SnTiO4 in Cmmm, #65 | DFT-r2SCAN | conventional cell volume 135.1 Å³ | number of atoms in the cell 12
MnFeCo6 in I4/mmm | MEAM (force field) | unit-cell volume 180.0 Å³ | number of atoms in the cell 16
tungsten tetrachloride oxide in I4, #79 | DFT-r2SCAN | unit cell volume (12 atoms) 302.2 Å³
Sc5Te4 in I4/m, #87 | DFT-r2SCAN | unit cell volume 490.3 Å³ | number of atoms in the cell 18
Er7FeI12 in R-3 | r2SCAN+rVV10 | cell volume V (hexagonal axes, 60 atoms) 2119 Å³
B2AlSb3 in Imm2, #44 | MACE-MPA-0 (machine-learned potential) | unit-cell volume 259.0 Å³ | number of atoms in the cell 12 | volume per atom 21.59 Å³
GaHf4O8 in F-43m, #216 | DFT-HSE06 | unit cell volume (52 atoms) 784.8 Å³
CoCaTeO5 in C2/c, #15 | PET-OMat-S (machine-learned potential) | unit cell volume (32 atoms) 433.5 Å³ | volume per atom 13.55 Å³
bismuth orthoarsenate in P21/c, #14 | DFT-PBEsol | cell volume 321.1 Å³ | number of formula units Z 4
GeAsSe in Pnna, #52 | SevenNet-0+D3(BJ) (machine-learned potential) (remark: doubtful: it relaxed to a cell whose proportions differ from the given one's by over 8%) | unit cell volume 598.4 Å³ | number of atoms in the cell 24
Nb3Mg in Pm-3n, #223 | PET-OMAD-S (machine-learned potential) | cell volume V (Z = 2) 142.0 Å³
CrNiK6S6 in Cm, #8 | DFT-r2SCAN | volume of the conventional unit cell 787.6 Å³ | number of formula units Z 2